Computed values

In2Ga3P3S3 [Pmm2], at 600 K by r2SCAN meta-GGA → cubic force at classical thermal amplitudes (% of harmonic) 24, percentage contribution of four-phonon processes to the scattering of heat-carrying phonons 33, Wigner coherence term as a percentage of total κL 5
manganotantalite (manganese(II) tantalate), temp. 300 K by r2SCAN+U → single-grain lattice thermal conductivity κl (a axis, 100 nm grain) 2.8 W m-1 K-1, lattice contribution to the thermal conductivity along b within one grain of size 100 nm 3.3 W m-1 K-1, intragrain lattice thermal conductivity along c for a grain size of 100 nm 5.3 W m-1 K-1
Mn₄NiAl₅ [P4/mmm], +2% (100) biaxial strain, out-of-plane dimension fixed by r2SCAN meta-GGA → mean nearest-neighbor separation 2.625 Å, minimum first-shell coordination distance d_min of Al 2.497 Å, longest Al–X distance (X = first-shell neighbor) 2.791 Å
carbon ditelluride (CTe₂) [Ibam] by M06-SX → theoretical bandgap 0.84 eV
AgCuCdSiS₄ [I4̄], neutral sulfur vacancy by r2SCAN meta-GGA → change in total supercell magnetisation on introducing a vacancy 0.00 μ_B
Y₃Mg₂Pd₄ [C2/m] by r2SCAN meta-GGA → σ_abs/V for a small spherical nanoparticle in water at λ = 400–700 nm 28 μm²/μm³, σ_abs/V for a small spherical nanoparticle in water at λ = 700–1350 nm 5.3 μm²/μm³
YNiC2 [Amm2] by phonons alone in r2SCAN, at 300 K → electronic mean free path ℓ at T = 300 K from r²SCAN, with any spin–orbit coupling correction included 4.6 nm, electron-phonon resistivity ρe-ph at T = 300 K 62.51 uOhm cm
BiTaO4 [Pnna], O vacancy, site 8e at 0.14 0.7 0.01 by r2SCAN with HSE06 band edges (remark: further charges may be stable) → free-to-bound emission linewidth at 300 K (hole capture in charge state -2) 0.58 eV